{"compound": "HgIn₂Te₄", "space_group": "I4̄2m", "experiment": "a = 6.186, c = 12.37 Å (defect stannite)", "method": "revPBE+D3", "cell length a [Å]": 6.169, "lattice constant c [Å]": 12.441}
{"compound": "cubic Laves phase ScCo₂", "experiment": "a = 6.928 Å (MgCu2 type)", "method": "r2SCAN+D4", "cell length a [Å]": 6.874}
{"compound": "Pb4SSeTe2", "space_group": "R3m", "method": "DFT (r2SCAN)", "cell length a [Å]": 4.458, "lattice constant c [Å]": 43.61, "theoretical density [g/cm³]": 7.929, "average nearest-neighbor distance ⟨d_NN⟩ [Å]": 3.124}
{"compound": "BaLaTe2", "space_group": "R-3m", "system": "+2% biaxial strain in the (0001) plane", "method": "DFT (r2SCAN)", "cell length a [Å]": 4.823, "lattice constant c [Å]": 23.25, "theoretical density [g/cm³]": 5.652, "average nearest-neighbor distance ⟨d_NN⟩ [Å]": 3.349, "d_min(La–first shell) [Å]": 3.303, "maximum distance from La to its first-shell neighbors [Å]": 3.303}
{"compound": "VSnS₂Se₂", "space_group": "P3̄m1", "method": "rVV10", "cell length a [Å]": 3.619, "lattice constant c [Å]": 11.88, "theoretical density [g/cm³]": 4.828, "average nearest-neighbor distance ⟨d_NN⟩ [Å]": 2.578, "d_min(S–first shell) [Å]": 2.591, "maximum distance from S to its first-shell neighbors [Å]": 2.591}
{"compound": "GaAlPSb", "space_group": "P3m1", "method": "DFT (r2SCAN)", "cell length a [Å]": 4.101, "lattice constant c [Å]": 6.790, "theoretical density [g/cm³]": 4.188, "average nearest-neighbor distance ⟨d_NN⟩ [Å]": 2.453, "d_min(Ga–first shell) [Å]": 2.474, "maximum distance from Ga to its first-shell neighbors [Å]": 2.649}
{"compound": "Sr2MgIr4Sb3", "space_group": "C222", "system": "Pt substituting for Ir (site 1 of 3), 1 in 12", "method": "DFT (r2SCAN)", "cell length a [Å]": 6.234, "b lattice parameter [Å]": 6.215, "lattice constant c [Å]": 11.12, "average distance from the dopant site to its 4 nearest neighbors [Å]": 2.687, "ΔV/V (per-atom volumes) [%]": 0.501}
{"compound": "Ni₄CuSn", "space_group": "C2/m", "method": "DFT (PBEsol)", "cell length a [Å]": 8.072, "b lattice parameter [Å]": 3.587, "lattice constant c [Å]": 5.215, "theoretical density [g/cm³]": 9.666, "average nearest-neighbor distance ⟨d_NN⟩ [Å]": 2.493, "β angle of the conventional unit cell [deg]": 108.4}